Simulation summary

amorphous GaO (atomic ratio Ga:O = 40:60), Cl_O; HSE06 (remark: this method failed its lab check; a learned potential made the glass; only 3 of 6 sites gave a value; often metastable); site-to-site standard deviation of the ε(+1/0) transition level relative to the valence band maximum 0.17 eV
CoZrBr6 [C2/c, No. 15]; r²SCAN+U+rVV10; occupation n_3d per Co atom 7.3; centroid of the occupied Co 3d PDOS (E_VBM = 0) -3.23 eV; occupation n_4d per Zr atom 2.5; occupation n_4p per Br atom 5.4; centroid of the occupied Br 4p PDOS (E_VBM = 0) -1.66 eV
CaInAlF6 [P312, No. 149], n-type carriers; HSE06+SOC; absolute Seebeck coefficient S(T = 900 K) at doping level N = 1e+18 cm⁻³ -722 uV/K; absolute Seebeck coefficient S(T = 900 K) at doping level N = 1e+19 cm⁻³ -524 uV/K; absolute Seebeck coefficient S(T = 900 K) at doping level N = 1e+20 cm⁻³ -327 uV/K; absolute Seebeck coefficient S(T = 900 K) at doping level N = 1e+21 cm⁻³ -142 uV/K
Ba3ZrS5 (110) surface [I4/mcm, No. 140], terminated by a half layer of Ba2S2 over BaS2; r²SCAN+rVV10; surface energy per unit area 0.73 J m⁻²